Simulation summary

## Cs2 Np3 O12 Pd1 (No. 166)
r2SCAN results
mean electron effective mass: 6.20 electron masses

## Hf1 N4 Nb1 Zr2 (No. 119), neutral Nb_Zr (site 1 of 2), 32-atom supercell, elemental reference states
PBEsol results
remark: doubtful
formation energy: 1.41 eV